First-principles data

Compound & Space group & System & Theory & Result \\
\hline
Cr3Si-type Mo3Si & - & As substitutional on Si, 1 in every 8 substituted & r2SCAN meta-GGA & lattice constant a 4.897 Å; mean dopant–neighbour distance over the 12 closest atoms 2.757 Å; volumetric strain based on volume per atom 0.393 % \\
MnTcTa2 & Fm-3m, #225 & - & r2SCAN meta-GGA & calculated density 14.16 g cm⁻³; E_hull (compound itself excluded from the hull) 33 meV atom⁻¹; E_coh per atom 6.67 eV atom⁻¹; electronic density of states at the Fermi level N(E_F) 0.26 per eV per atom \\
LuCo2B2 & I4/mmm & - & r2SCAN meta-GGA & electrical resistivity of a square nanowire 8 nm wide at 300 K (r2SCAN) 21.5 micro-ohm cm \\
Ta4ZrC5 & R-3m, #166 & - & DFT (PBE) & magnetization M 0.00 μB per atom \\
CuCrO4 & P6422 & - & r2SCAN meta-GGA & calculated density 3.70 g cm⁻³; E_coh per atom 4.51 eV atom⁻¹ \\
Ir5Co2Fe & C2/m, #12 & - & r2SCAN meta-GGA & formation energy from the elements -0.02 eV atom⁻¹ \\
PtPb3 & P63/mcm & - & r2SCAN meta-GGA & calculated density 12.47 g cm⁻³; E_hull (compound itself excluded from the hull) 53 meV atom⁻¹; E_coh per atom 3.67 eV atom⁻¹; electronic density of states at the Fermi level N(E_F) 0.51 per eV per atom \\
NbTi3C4 & Pm-3m, #221 & - & DFT (PBEsol) & cell volume per atom 10.2 Å³ per atom \\